Calculated properties

| compound | space group | functional | result |
|---|---|---|---|
| In2AuAg3Ca2 | P-4m2 | MACE-MPA-0 (machine-learned potential) | unit cell volume (8 atoms) 176.3 Å³ |
| GaIn2AgTe3Se2 | P1 | r2SCAN+rVV10 | unit cell volume 273.7 Å³; number of atoms in the cell 9 |